[r2SCAN] HfTiNi2Ge4 (P4mm): volume of the unit cell = 121.1 Å³, number of formula units Z = 1
[PBEsol] KSmO2 (R-3m, No. 166): volume of the unit cell (hexagonal axes) = 198.8 Å³, number of formula units Z = 3
[r2SCAN] Pb16Ti15TaO48 (I4mm, No. 107): volume of the unit cell (Z = 2) = 2094 Å³
[r2SCAN] BiClF8 (Cmcm, No. 63): volume of the unit cell = 676.8 Å³, number of formula units Z = 4, volume per atom = 16.92 Å³
[r2SCAN] V4InC2Sb (P-6m2, No. 187): volume of the unit cell = 107.8 Å³, number of atoms in the cell = 8
[r2SCAN] CaB2O4-IV: volume of the unit cell = 728.3 Å³, number of atoms in the cell = 84
[HSE12] BaSrGa2Al2 (P4mm, No. 99): volume of the unit cell (6 atoms) = 159.5 Å³
[rVV10] Al2TeS (C2/m, No. 12): volume of the unit cell = 435.2 Å³, number of atoms in the cell = 16
[r2SCAN] Ca3Pd2 (P4/mbm, No. 127): volume of the unit cell (Z = 2) = 252.1 Å³
[PBEsol] InCuHfSeS2 (P2_1/m, No. 11): volume of the unit cell = 260.9 Å³, number of atoms in the cell = 12
[r2SCAN] Cs2CuAs (Cmcm): volume of the unit cell (Z = 4) = 559.5 Å³, volume per atom = 34.97 Å³
[PBEsol] EuCuAs (P4/nmm, No. 129): volume of the unit cell = 116.8 Å³, number of formula units Z = 2
[r2SCAN] Pb2CGe (I-42d, No. 122): volume of the unit cell = 393.4 Å³, number of formula units Z = 4
[PBEsol] RuNi2Al3 (P4/mmm, No. 123): volume of the unit cell (6 atoms) = 73.66 Å³
[r2SCAN+rVV10] La6Ge2AsTe3 (C2/m, No. 12): volume of the unit cell = 772.1 Å³, number of formula units Z = 2
[LAK] Cs2AgSbBr6 double perovskite (Fm-3m, No. 225): volume of the unit cell = 1467 Å³, number of formula units Z = 4
[PBEsol] SrCaTeO5 (P1, No. 1): volume of the unit cell (Z = 1) = 126.1 Å³
[PBEsol] Hf3ZrN4 (Pm-3m, No. 221): volume of the unit cell = 92.08 Å³, number of formula units Z = 1
[r2SCAN] LaIr6Ge4 (P-6m2, No. 187): volume of the unit cell (11 atoms) = 175.9 Å³
[r2SCAN+rVV10] CsSc3Zr4N8 (P2/m, No. 10): volume of the unit cell = 415.7 Å³, number of formula units Z = 2
[PET-OMat-S (machine-learned potential)] Cs2CdPbBr6 (P4/mmm): volume of the unit cell (10 atoms) = 392.7 Å³
[PBE] CsMn2P2 (I4/mmm, No. 139): volume of the unit cell = 215.0 Å³, number of atoms in the cell = 10
[r2SCAN] K3CeF7 (Cm): volume of the unit cell = 417.6 Å³, number of atoms in the cell = 22, volume per atom = 18.98 Å³
[PBEsol] TaNb5C3 (Cm, No. 8): volume of the unit cell (Z = 2) = 246.9 Å³